| Crystal | Space group | Theory | Unit cell volume (Z = 1) [Å³] | Volume per atom [Å³] |
|---|---|---|---|---|
| Ge$_{3}$C | P$\bar{4}$m2 | PET-MAD-S 1.6 (machine-learned potential) | 67.52 | 16.88 |